{"compound": "Zn2TeSe", "space_group": "Cm, #8", "system": "lithium at the zinc position, site 2a at 0.75 0 0.22, in the growth that favours it most", "method": "r2SCAN+rVV10 with HSE06 band edges", "formation energy with Fermi level in mid gap [eV]": -0.10}
{"compound": "BaSr2Mn2Si4O14", "space_group": "C2, #5", "system": "at 600 K", "method": "r2SCAN+U", "median free path (heat carriers) [nm]": 16, "median speed (heat carriers) [km/s]": 3.1, "median lifetime (heat carriers) [ps]": 4.3}